DFT results

r2SCAN gives Tl$_{2}$Mg(CO$_{3}$)$_{2}$ [R$\bar{3}$m] a total spin moment of 0.00 μB per formula unit. r2SCAN gives Sc6O [P-31m] a total spin moment per formula unit of 0.00 μB. r2SCAN+rVV10 predicts that HgBe$_{7}$Te$_{8}$ [F$\bar{4}$3m] has a magnetic moment of 0.00 μB/formula unit. r2SCAN+U+rVV10 predicts that TlVMoBr6 [Cm] has a net moment of 0.00 μB/formula unit. r2SCAN predicts that Zr$_{4}$CoGa [P4/mcc] has a net moment per formula unit of 0.00 μB. r2SCAN predicts that tetragonal Na3PS4 [P-421c] has a net moment per formula unit of 0.00 μB. r2SCAN gives TmCoSi$_{2}$ [Cmcm] (remark: 4f moments left out) a magnetic moment per formula unit of 0.00 μB. r2SCAN+rVV10 predicts that MnSn$_{2}$Br$_{6}$ [C2/m] (remark: the magnetic order is undecided) has a magnetic moment per formula unit of 5.00 μB. r2SCAN gives Rb$_{4}$CoO$_{2}$F$_{3}$ [P2$_{1}$] a total spin moment of 0.00 μB per formula unit. r2SCAN gives Fe$_{2}$AlB$_{2}$ [Cmmm] a magnetic moment of 2.99 μB/formula unit. r2SCAN predicts that La$_{4}$YTi$_{4}$N$_{10}$ [Cm] has a total magnetic moment of 0.00 μB per formula unit. r2SCAN gives Mg$_{6}$RuO$_{8}$ [Fm$\bar{3}$m] a magnetic moment of 0.00 μB per formula unit. optB88-vdW predicts that rhodochrosite (MnCO3) [R-3c] (remark: in its own antiferromagnetic order) has a total magnetic moment of 0.00 μB per formula unit. r2SCAN predicts that GaAlTe3 [Cmc21] has a total magnetic moment per formula unit of 0.00 μB. PBEsol predicts that Mn$_{5}$CdTe [P4/mmm] has a net magnetic moment of 0.00 μB/formula unit. LDA gives FeCo$_{2}$NiB$_{2}$ [Cm] (remark: another spin order may be lower) a total magnetic moment per formula unit of 4.17 μB.